Computed values

With r²SCAN, we obtain for the (001) surface of CaRuO3 (Pnma) (ending in 2 O over O) a site-projected magnetic moment of the outermost Ru atoms of 1.10 μ_B.

With r²SCAN, we obtain for trigonal BaMgSi2Zn2 (P-3m1) a lightness in the CIE L*a*b* color space of 76, a CIELAB red-green coordinate a* of 0.00, a CIE 1976 b* coordinate of -3 and a C* of 3.